Computed values

Experimentally, the interface of GaAs with Ga0.5Al0.5As has a valence band offset of 210 meV (in size, deduced from two-dimensional hole gas at modulation-doped heterojunction). With HSE06 + SOC, we obtain for the junction between Al0.5Ga0.5As and GaAs, (001) orientation, at the in-plane lattice constant of GaAs0.875Sb0.125 a conduction band lineup (GaAs measured from Al0.5Ga0.5As) of -0.414 eV, a valence band lineup (Al0.5Ga0.5As measured from GaAs) of -0.303 eV, a computed energy gap of Al0.5Ga0.5As of 1.881 eV and a computed energy gap of GaAs of 1.164 eV.
Calculations on the junction between Al0.6875Ga0.3125As and In0.6875Ga0.3125P, (110) orientation, at the in-plane lattice constant of GaAs with HSE06 + SOC yield a conduction band lineup (In0.6875Ga0.3125P measured from Al0.6875Ga0.3125As) of -0.235 eV, a valence band lineup (Al0.6875Ga0.3125As measured from In0.6875Ga0.3125P) of -0.021 eV, a computed energy gap of Al0.6875Ga0.3125As of 1.950 eV and a computed energy gap of In0.6875Ga0.3125P of 1.693 eV.
Calculations on InAs0.1875Sb0.8125/In0.9375Ga0.0625Sb on In0.8125Al0.1875Sb(001) with HSE06 + SOC (remark: a layer has next to no gap) yield a conduction band lineup (In0.9375Ga0.0625Sb measured from InAs0.1875Sb0.8125) of 0.198 eV, a valence band lineup (InAs0.1875Sb0.8125 measured from In0.9375Ga0.0625Sb) of -0.086 eV, a computed energy gap of InAs0.1875Sb0.8125 of -0.038 eV and a computed energy gap of In0.9375Ga0.0625Sb of 0.074 eV.
With HSE06 + SOC, we obtain for the junction between Hg0.5Mg0.5Te and Cd0.8125Mg0.1875Te, (001) orientation, at the in-plane lattice constant of CdTe a conduction band lineup (Cd0.8125Mg0.1875Te measured from Hg0.5Mg0.5Te) of 0.323 eV, a valence band lineup (Hg0.5Mg0.5Te measured from Cd0.8125Mg0.1875Te) of 0.067 eV, a computed energy gap of Hg0.5Mg0.5Te of 1.164 eV and a computed energy gap of Cd0.8125Mg0.1875Te of 1.555 eV.
Calculations on the junction between AlAs0.875Sb0.125 and GaAs, (001) orientation, at the in-plane lattice constant of AlAs0.875Sb0.125 with HSE06 + SOC yield a conduction band lineup (GaAs measured from AlAs0.875Sb0.125) of -0.229 eV, a valence band lineup (AlAs0.875Sb0.125 measured from GaAs) of -0.404 eV, a computed energy gap of AlAs0.875Sb0.125 of 1.745 eV and a computed energy gap of GaAs of 1.112 eV.
With HSE06 + SOC, we obtain for the junction between GaAs and In0.9375Al0.0625P, (001) orientation, at the in-plane lattice constant of GaAs a conduction band lineup (In0.9375Al0.0625P measured from GaAs) of -0.063 eV, a valence band lineup (GaAs measured from In0.9375Al0.0625P) of 0.335 eV, a computed energy gap of GaAs of 1.304 eV and a computed energy gap of In0.9375Al0.0625P of 1.576 eV.
In experiments on the interface of InP with InAs, the conduction band offset is 0.5 eV (InP's edge is the higher). With HSE06 + SOC, we obtain for the junction between InAs and InP, (110) orientation, at the in-plane lattice constant of InP a conduction band lineup (InP measured from InAs) of 0.396 eV, a valence band lineup (InAs measured from InP) of 0.613 eV, a computed energy gap of InAs of 0.375 eV and a computed energy gap of InP of 1.384 eV.
With HSE06 + SOC, we obtain for Al0.875Ga0.125Sb/In0.0625Al0.9375Sb on Al0.6875Ga0.3125Sb(001) a conduction band lineup (In0.0625Al0.9375Sb measured from Al0.875Ga0.125Sb) of 0.004 eV, a valence band lineup (Al0.875Ga0.125Sb measured from In0.0625Al0.9375Sb) of 0.006 eV, a computed energy gap of Al0.875Ga0.125Sb of 1.453 eV and a computed energy gap of In0.0625Al0.9375Sb of 1.462 eV.